DFT results

Sr2O(CN2) (R-3m, No. 166) | HSE06 | calculated energy band gap: 4.91 eV
Mg2TaN3 (Imm2, No. 44) | HSE06 | calculated energy band gap: 2.20 eV